- Ba5Nb6O18 (P4/mmm): DFT-r2SCAN conventional cell volume 404.0 Å³, number of formula units Z 1, volume per atom 13.93 Å³
- Zn5O8H8Br6 (P-1): r²SCAN+rVV10 conventional cell volume 387.4 Å³, number of formula units Z 1
- PtIn32As7P24 (Cmm2, #35): r²SCAN+rVV10 conventional cell volume (128 atoms) 3342 Å³, volume per atom 26.11 Å³
- AgAlTiS4 (C2, #5): PET-OMAD-S (machine-learned potential) conventional cell volume 924.8 Å³, number of formula units Z 6
- Li2NaTaSe2S2 (Fmm2, #42): DFT-r2SCAN conventional cell volume 800.9 Å³, number of formula units Z 4
- VNi2Se6 (C2/m): rVV10 conventional cell volume (18 atoms) 373.6 Å³
- CuAu-ordered Ga2AsSb (P-4m2): r²SCAN+D3(BJ) conventional cell volume 101.5 Å³, number of formula units Z 1
- KMgSbBr2Cl4 (C2, #5): DFT-r2SCAN conventional cell volume 561.7 Å³, number of atoms in the cell 18